DFT results

At the r2SCAN level, MgPd3Sn3 (R-3) shows a mean Bader basin volume (Mg) of 6.2 Å³, a mean Bader basin volume (Pd) of 23.0 Å³ and a mean Bader basin volume (Sn) of 23.0 Å³.
According to r2SCAN, BaAg2Ga6 (Immm) has a mean Bader basin volume (Ba) of 27.1 Å³, a mean Bader basin volume (Ag) of 20.4 Å³ and a mean Bader basin volume (Ga) of 20.9 Å³.
At the r²SCAN+rVV10 level, Ba2P3 (P21/c) shows a mean Bader basin volume (Ba) of 27.5 Å³ and a mean Bader basin volume (P) of 28.6 Å³.
According to r²SCAN+U, Ca6MnO8 (Fm-3m) has a mean Bader basin volume (Ca) of 11.8 Å³, a mean Bader basin volume (Mn) of 7.1 Å³ and a mean Bader basin volume (O) of 15.9 Å³.